First-principles data

GeBiTe3 (P-31m) was studied in SCAN+rVV10, where its volume of the conventional unit cell (10 atoms) equals 338.7 Å³.
K2AuGaCl6 (Fm-3m) was studied in r2SCAN, where its volume of the conventional unit cell equals 1031 Å³, its number of atoms in the cell equals 40 and its volume per atom equals 25.78 Å³.
Within LDA, KNa2Au3SbAs (R3m) is found to have a volume of the conventional unit cell (hexagonal axes) of 558.4 Å³ and a number of formula units Z of 3.
Lu4SO7 (Cm) was studied in HSE06, where its volume of the conventional unit cell equals 323.9 Å³ and its number of atoms in the cell equals 24.
Within r2SCAN, Sn3Se2Te (P2/m) is found to have a volume of the conventional unit cell of 347.5 Å³ and a number of atoms in the cell of 12.
Within r2SCAN+rVV10, CuGa2(SeO3)4 (P21/c) is found to have a volume of the conventional unit cell (Z = 4) of 1024 Å³.
BaPtZn3 (Cmc21) was studied in MACE-MPA-0 (machine-learned potential), where its volume of the conventional unit cell (20 atoms) equals 449.9 Å³ and its volume per atom equals 22.50 Å³.
anti-CdI2-type Ti2O (P-3m1) was studied in LDA, where its volume of the conventional unit cell equals 34.80 Å³, its number of formula units Z equals 1 and its volume per atom equals 11.60 Å³.
CuMnO2 (C2/c) was studied in r2SCAN+U, where its volume of the conventional unit cell (16 atoms) equals 185.8 Å³.
Y5ScN4 (C2/m) was studied in r2SCAN, where its volume of the conventional unit cell (20 atoms) equals 353.8 Å³.
Within r2SCAN, KAlP2S6 (Fdd2) is found to have a volume of the conventional unit cell (Z = 8) of 2091 Å³ and a volume per atom of 26.14 Å³.
Within EAM (force field), Ti2TaCo6Al3 (Pmm2) is found to have a volume of the conventional unit cell of 166.7 Å³ and a number of atoms in the cell of 12.